crystal & space group & method & result \\
\hline
Bi1 S3 Sb1 Se2 Sn2 & Cm, #8 & SG4 & conventional cell volume 467.2 Å³; number of atoms in the cell 18 \\
Hf1 O3 Zn1 & R3c, #161 & HSE06 hybrid DFT & conventional cell volume (hexagonal axes, Z = 6) 347.8 Å³ \\
S2 Sc1 & C2/c, #15 & r2SCAN+rVV10 & conventional cell volume 1553 Å³; number of formula units Z 24 \\
Cl4 Cu1 Ga1 & I-4, #82 & HSE06 hybrid DFT & conventional cell volume 338.6 Å³; number of formula units Z 2 \\
Co2 Si1 Ti1 & Fm-3m, #225 & RPBE & conventional cell volume 194.4 Å³; number of atoms in the cell 16; volume per atom 12.15 Å³ \\
In6S7 & P21/m & r2SCAN meta-GGA & conventional cell volume 609.2 Å³; number of atoms in the cell 26 \\
Y4Ir7Pb6 & Im-3m & HSE06 hybrid DFT & conventional cell volume 690.0 Å³; number of formula units Z 2 \\
Al1 Nb3 Ru4 & R-3m, #166 & DFT (PBEsol) & conventional cell volume (hexagonal axes) 357.6 Å³; number of atoms in the cell 24 \\
O8 P1 Sc2 V1 & Amm2, #38 & r2SCAN meta-GGA & conventional cell volume (24 atoms) 298.2 Å³ \\
Er4PtCd & F-43m & r2SCAN meta-GGA & conventional cell volume 2450 Å³; number of atoms in the cell 96 \\
Mo3 Si5 Ti3 & Cm, #8 & DFT (PBEsol) & conventional cell volume 368.9 Å³; number of atoms in the cell 22 \\
As2 Rb2 Si1 & Ibam, #72 & HSEsol & conventional cell volume 629.0 Å³; number of formula units Z 4 \\